First-principles data

Calculations on Sc2RhCuAl4 [No. 38] with DFT-r2SCAN yield a number of electrons in occupied 3p states per Al atom of 2.4 and a DOS-weighted average of E − E_F over occupied Al 3p states of -3.06 eV. With DFT-r2SCAN, we obtain for Ag2PtF6 [No. 136] a number of electrons in occupied 4d states per Ag atom of 9.9, a VBM-referenced center of mass of the occupied Ag 4d partial DOS of -0.89 eV, a number of electrons in occupied 5d states per Pt atom of 7.4, a VBM-referenced center of mass of the occupied Pt 5d partial DOS of -3.69 eV, a number of electrons in occupied 2p states per F atom of 5.6 and a VBM-referenced center of mass of the occupied F 2p partial DOS of -4.43 eV. With r2SCAN+U, we obtain for BaCoF4 [No. 9] a number of electrons in occupied 5p states per Ba atom of 5.9, a VBM-referenced center of mass of the occupied Ba 5p partial DOS of -10.63 eV, a number of electrons in occupied 3d states per Co atom of 7.1, a VBM-referenced center of mass of the occupied Co 3d partial DOS of -2.16 eV, a number of electrons in occupied 2p states per F atom of 5.8 and a VBM-referenced center of mass of the occupied F 2p partial DOS of -3.61 eV. With r2SCAN+U, we obtain for Na2CeCoF8 [No. 10] a number of electrons in occupied 2p states per F atom of 5.6 and a VBM-referenced center of mass of the occupied F 2p partial DOS of -3.34 eV. With DFT-r2SCAN, we obtain for Cd5(BO3)3F [No. 8] a number of electrons in occupied 4d states per Cd atom of 9.9, a VBM-referenced center of mass of the occupied Cd 4d partial DOS of -6.38 eV, a number of electrons in occupied 2p states per B atom of 1.0, a VBM-referenced center of mass of the occupied B 2p partial DOS of -4.44 eV, a number of electrons in occupied 2p states per O atom of 5.1 and a VBM-referenced center of mass of the occupied O 2p partial DOS of -2.83 eV. Calculations on YGaAl4 [No. 71] with DFT-r2SCAN yield a number of electrons in occupied 4d states per Y atom of 2.6, a DOS-weighted average of E − E_F over occupied Y 4d states of -2.46 eV, a number of electrons in occupied 4s states per Ga atom of 1.2, a DOS-weighted average of E − E_F over occupied Ga 4s states of -5.62 eV, a number of electrons in occupied 4p states per Ga atom of 1.8 and a DOS-weighted average of E − E_F over occupied Ga 4p states of -3.88 eV. Calculations on FeSc2SnO6 [No. 1] with r2SCAN+U yield a number of electrons in occupied 3d states per Fe atom of 6.2, a VBM-referenced center of mass of the occupied Fe 3d partial DOS of -3.39 eV, a number of electrons in occupied 3d states per Sc atom of 1.2, a VBM-referenced center of mass of the occupied Sc 3d partial DOS of -4.29 eV, a number of electrons in occupied 5s states per Sn atom of 0.6 and a VBM-referenced center of mass of the occupied Sn 5s partial DOS of -7.95 eV. Calculations on Mg8RuAg2 [No. 12] with DFT-r2SCAN yield a number of electrons in occupied 4d states per Ru atom of 8.3, a DOS-weighted average of E − E_F over occupied Ru 4d states of -1.51 eV, a number of electrons in occupied 4d states per Ag atom of 9.9 and a DOS-weighted average of E − E_F over occupied Ag 4d states of -5.46 eV.